DFT-r2SCAN run on amorphous NiFeB (atomic ratio Ni:Fe:B = 57:33:10) (remark: a learned potential made the glass) finished: mass density ρ_m = 8.244 g cm⁻³, average coordination number = 12.267, average bond distance = 2.469 Å, formation energy = 0.010 eV/atom
OFR2 run on cubic CoV [Pm-3m], -1% uniaxial strain along [110] finished: volume = 12 Å^3/atom
DFT-r2SCAN run on cubic RhPtNiGa [F-43m] (remark: without LO-TO splitting) finished: ω_max(Γ) = 223 cm⁻¹
DFT-PBEsol run on hexagonal MgCN2 [P63/mmc], +4.5% shear strain between [1-100] and [0001] finished: lowest q = 0 optical phonon frequency ν_opt (minus sign if imaginary) = 39.42 cm⁻¹, average high-frequency dielectric constant = 3.433, orientationally averaged refractive index in the long-wavelength limit = 1.853
MS-PBEl run on tetragonal TaMo7 [P4/mmm], -1.6% uniaxial strain along [110] finished: calculated energy gap = 0.0 eV
DFT (LDA) run on orthorhombic ZrTa2C [Cmmm], +2% biaxial strain in the (001) plane, other dimensions held finished: calculated energy gap = 0.0 eV
r²SCAN with HSE06 band edges run on orthorhombic Cu2MgSiSe2S2 [Fmm2], P-on-Si substitution finished: no. of unpaired electrons for defect charge +1 = 0.00, no. of unpaired electrons for defect charge 0 = 1, no. of unpaired electrons for defect charge -1 = 0.00
DFT-HSE06 run on rhombohedral Na2InSbI6 [R3] finished: volume = 42 Å^3/atom
r²SCAN+rVV10 run on monoclinic Na2CaCeSe4 [P2/m] finished: hole effective mass along a direction 3° from [101] = 1.1 m_0, hole effective mass along a direction 3° from [10−1] = 3.1 m_0, b-axis hole effective mass = 3.2 m_0
r²SCAN+rVV10 with HSE06 band edges run on Al5C3N(0001) [P63/mmc] covered by FeNi(101) [P4/mmm] (remark: this method failed a lab check: a barrier's change between two metals on one substrate) finished: n-type barrier height = 0.71 eV, p-type barrier height = 1.59 eV
r²SCAN+rVV10 run on orthorhombic MnSn2SbTe5 [Cmc21] finished: calculated min. direct gap = 0.34 eV, bandgap calculated with spin–orbit coupling (SOC) = 0.00 eV
r²SCAN+rVV10 run on triclinic C7H10B2O5 [P-1] finished: stiffness coefficient c11 = 36.9 GPa, stiffness coefficient c12 = 11.9 GPa, stiffness coefficient c13 = 18.8 GPa, stiffness coefficient c22 = 26.1 GPa, stiffness coefficient c23 = 14.8 GPa, stiffness coefficient c33 = 27.8 GPa
DFT-r2SCAN run on tetragonal CsK2RhO4 [I-42m] finished: electron effective mass in the ab plane = 5.8 m_0, electron effective mass along the c axis = 12 m_0
DFT-r2SCAN run on SnCN2 [P63/mmc] finished: stiffness coefficient c11 = 75.1 GPa, stiffness coefficient c12 = 43.8 GPa, stiffness coefficient c13 = 54.5 GPa, stiffness coefficient c33 = 130 GPa, stiffness coefficient c44 = 16.3 GPa
DFT-PBEsol run on monoclinic Y6C2N [C2/m], neutral C on the N site, 36-atom cell finished: DOS within ~0.4 eV of E_F = 0.812 states/eV per atom
DFT-r2SCAN run on orthorhombic NiGe4As2(1 1 1) surface [Pnma], no spin finished: vacuum work function = 4.8 eV